Simulation summary

crystal; space group; method; result
potassium yttrium cadmium chloride (KYCdCl6); P-31c; HSE06; calculated band-gap energy 5.78 eV
CaAuIn2 intermetallic; Cmcm; r2SCAN; "(1/ρ)(dρ/dT) at room temperature 0.35 % per K; resistivity ρ at T = 77 K 3.1 micro-ohm cm; 8 nm wire resistivity at room temperature along the best of three axes 34 micro-ohm cm; current-weighted carrier mean free path ℓ (300 K) 15 nm; Drude lifetime τ_D at room temperature 15 fs; electronic thermal conductivity LσT at room temperature (Wiedemann–Franz) 48 W m-1 K-1"